Task: estimate the r2SCAN+U result for Fe1 O12 Rh3 Sr6 (R32).
Answer: atomic volume 13.3 Å³/atom

Task: estimate the MACE-MPA-0+D3(BJ) (machine-learned potential) result for ordered Cd₀.₇₅Zn₀.₂₅O (P4̄3m) (-1% biaxial strain in the (110) plane).
Answer: atomic volume 15.2 Å³/atom